DFT results

Task: estimate the r²SCAN+rVV10 result for P-31m Ta2N(10-10) on P42/mbc SeO2(100) (remark: this method failed a lab check: work of separation).
Answer: work of separation 4.32 J/m²